Computed values

| Formula | Space group | Theory | Remark | Result |
|---|---|---|---|---|
| ordered CsSnCl₁.₅Br₁.₅ | Pmmm, no. 47 | PBE | - | volume of the unit cell (10 atoms) 380.8 Å³; volume per atom 38.08 Å³ |
| V3MoC4 | P4/mmm | MACE-MPA-0 (machine-learned potential) | - | volume of the unit cell 75.32 Å³; number of formula units Z 1 |
| InB₃N₃P | Pmm2, no. 25 | GFN1-xTB (tight binding) | doubtful: it relaxed to a cell whose proportions differ from the given one's by over 8% | volume of the unit cell 118.3 Å³; number of formula units Z 1; volume per atom 14.79 Å³ |
| CdMnSe₂ | R3̄m, no. 166 | PBEsol | - | volume of the unit cell (hexagonal axes) 253.2 Å³; number of formula units Z 3 |
| Ge₅SSeTe₃ | I4mm, no. 107 | LDA | - | volume of the unit cell 480.0 Å³; number of formula units Z 2 |
| Li₂V₅F₁₂ | P3̄, no. 147 | r2SCAN+rVV10 | - | volume of the unit cell (19 atoms) 221.2 Å³ |
| lutetium oxyhydroxide | Pnma, no. 62 | r2SCANh | - | volume of the unit cell (Z = 4) 181.4 Å³ |
| HfZr₃GaSi | C2, no. 5 | PET-MAD-S 1.6 (machine-learned potential) | - | volume of the unit cell (12 atoms) 238.2 Å³; volume per atom 19.85 Å³ |
| tetragonal magnesium orthotitanate | - | r2SCAN | - | volume of the unit cell (28 atoms) 299.0 Å³ |
| HfRu2Sb2 | I4/mmm | WC | - | volume of the unit cell (Z = 2) 199.3 Å³ |
| WRe₄C₃ | P6̄m2, no. 187 | r2SCAN | - | volume of the unit cell (8 atoms) 89.92 Å³ |
| PdNi₃S₄ | P4̄3m, no. 215 | SOGGA | - | volume of the unit cell (8 atoms) 121.8 Å³; volume per atom 15.23 Å³ |
| SrCaAu₂Zn₂ | P3̄m1, no. 164 | r2SCAN | - | volume of the unit cell 140.4 Å³; number of formula units Z 1 |
| Rb5CuPu6Cl36 | R3 | r2SCAN+U | - | volume of the unit cell (hexagonal axes) 4870 Å³; number of formula units Z 3 |
| K3PmAc2S6 | C2/m | r2SCAN+rVV10 | - | volume of the unit cell (24 atoms) 707.5 Å³ |
| Mn5Ir2PtTe2 | P4/nmm | r2SCAN | - | volume of the unit cell (20 atoms) 389.6 Å³ |
| alpha-quartz SiO2 | P3221 | PBEsol | - | volume of the unit cell 116.1 Å³; number of atoms in the cell 9 |
| MnCoNi2 | Pmmm | PBEsol | not the ground state | volume of the unit cell 43.18 Å³; number of atoms in the cell 4 |
| ordered Ba₀.₂₅Sr₀.₇₅Cu₂B₂O₆ | P222, no. 16 | r2SCAN | - | volume of the unit cell (44 atoms) 555.7 Å³; volume per atom 12.63 Å³ |
| Zr₆Co₂Pd | Immm, no. 71 | r2SCAN | - | volume of the unit cell 696.2 Å³; number of formula units Z 4 |
| Y₂NiRu | Pm3̄m, no. 221 | r2SCAN | - | volume of the unit cell 310.7 Å³; number of atoms in the cell 16; volume per atom 19.42 Å³ |
| W₂S₃Se | Cm, no. 8 | GFN1-xTB (tight binding) | - | volume of the unit cell 209.3 Å³; number of formula units Z 2 |
| Li2ZnF4 | Fd-3m | r2SCAN+U | - | volume of the unit cell 565.0 Å³; number of formula units Z 8 |
| yavapaiite-type BaMoP₂O₈ | - | PBEsol | - | volume of the unit cell (Z = 2) 342.6 Å³ |
| Ca₂Pd₄InSn₃ | P4̄m2, no. 115 | r2SCAN | - | volume of the unit cell 222.1 Å³; number of formula units Z 1 |
| HfTa₂B₂C₂ | P6̄m2, no. 187 | r2SCAN | - | volume of the unit cell (Z = 2) 148.0 Å³ |
| Mn₄Ni₇Si₆ | Im3̄m, no. 229 | r2SCAN | - | volume of the unit cell (Z = 2) 413.1 Å³; volume per atom 12.15 Å³ |
| CoAu2SnIn | P3m1 | PBEsol | - | volume of the unit cell 93.67 Å³; number of atoms in the cell 5 |
| Ca₂Pt₂Ge | C2/c, no. 15 | r2SCAN | - | volume of the unit cell (Z = 4) 420.6 Å³ |
| MoNS | R3̄m, no. 166 | r2SCAN+rVV10 | - | volume of the unit cell (hexagonal axes) 245.5 Å³; number of formula units Z 6; volume per atom 13.64 Å³ |
| CdZnS2 | P-4m2 | r2SCAN+rVV10 | - | volume of the unit cell 88.12 Å³; number of atoms in the cell 4 |
| VCo₃Al₂ | P4/mmm, no. 123 | HSE06 | - | volume of the unit cell 71.47 Å³; number of atoms in the cell 6 |